- Sb₂As₂O₃Cl₆ (space group P4̄): r2SCAN+rVV10 As EFG V_zz -28.91 10²¹ V/m², EFG asymmetry parameter η at As 0.05, ⁷⁵As nuclear quadrupole resonance (NQR) frequency 108.7 MHz, C_Q(⁷⁵As) 217.4 MHz